Q: What does r2SCAN give for Pb7RuSn in #174?
A: The compression modulus is 46 GPa.